r2SCAN+rVV10 predicts that KCaTmBr6 (P-31c) (remark: 4f levels left out) has an E_above_hull of 6 meV per atom and a density ρ of 3.85 g cm⁻³.
HSE06+D3 gives Na₇Co₂O₆ (C2/c) a spin moment per Co atom of 2.76 μ_B and a spin moment per O atom of 0.31 μ_B.
DFT (r2SCAN) gives MgAu₈Ga₂ (P1̄) a V_zz(Mg) of 2.17 ×10²¹ V/m², an asymmetry parameter of the electric field gradient at Mg of 0.24, a modulus of the magnesium nuclear quadrupole coupling e²Qq/h of 10.4 MHz, a frequency of the uppermost Mg NQR line of 3.10 MHz, a V_zz(Ga) of -2.46 ×10²¹ V/m² and an asymmetry parameter of the electric field gradient at Ga of 0.73.
MACE-MPA-0 (machine-learned potential) predicts that HfZrPb (P4/nmm) has a bulk modulus of 100 GPa.
DFT (PBEsol) gives KFeO6Br (P312) (at 5 GPa) a volume of 12.7 Å3/atom.
r2SCAN shifted to the HSE06 gap gives CsPbAsO₄ (P2₁/m) a RI (long-wavelength limit) of 1.78, a high-frequency dielectric constant of 3.18, a refractive index at 589 nm of 1.82, a Δn(λ → ∞) of 0.029, a Δn at 589 nm of 0.035 and an Abbe value of 31.
vdW-DF-cx gives RuB₂ (Pmmn) ((100) biaxial strain, ε = +0.5%) a mean density of states in a window of roughly ±0.2 eV centred on E_F of 0.211 states/eV per atom, a strain energy of 0.842 meV per atom and a direction-averaged in-plane stress σ_ip (positive for tension) of 3.303 GPa.
LC-ωPBE+SOC predicts that Sn4SSe3 (R-3m) (-3.6% uniaxial strain along [1-100]) (remark: doubtful: the cells may be in different spin or electronic states, so their differences needn't come from the stated change) has a volume of 26.0 Å3/atom.
r2SCAN+rVV10 predicts that ZrS3 (P21/m) has a per-axis rms displacement of Zr atoms from equilibrium at 0 K of 0.036 Å and a per-axis rms displacement of S atoms from equilibrium at 0 K of 0.052 Å.
DFT (PBEsol) gives the (110) Cu₂CdSiS₂Se₂ surface (Fmm2) (11.1 Å thick layer) a surface electron affinity of 4.96 eV.
DFT (r2SCAN) predicts that RbBiSb (C2/m) has a calculated band gap E_g of 0.26 eV.
hybrid DFT (HSE06) gives K₂PuO₄(O₂) (C2/m) a calculated E_g^dir of 2.56 eV.